{"compound": "CdDyCsSe3", "space_group": "Cmcm", "system": "temp. 600 K", "method": "r2SCAN+rVV10", "cubic forces at classical thermal displacements percent of harmonic": 30, "four phonon percent of heat carrying phonons scattering": 23, "tunnelling percent of conductivity": 16}
{"compound": "lanthanum monosilicate", "space_group": "P2_1/c", "system": "temp. 300 K", "method": "r2SCAN", "cubic forces at classical thermal displacements percent of harmonic": 14, "four phonon percent of heat carrying phonons scattering": 6, "tunnelling percent of conductivity": 21}
{"compound": "AlGa3P4", "space_group": "I-42m", "system": "temp. 300 K", "method": "r2SCAN", "cubic forces at classical thermal displacements percent of harmonic": 15, "four phonon percent of heat carrying phonons scattering": 7, "tunnelling percent of conductivity": 0.00}
{"compound": "YPS4", "space_group": "I41/acd", "system": "at 300 K", "method": "r2SCAN", "cubic forces at classical thermal displacements percent of harmonic": 16, "four phonon percent of heat carrying phonons scattering": 6, "tunnelling percent of conductivity": 20}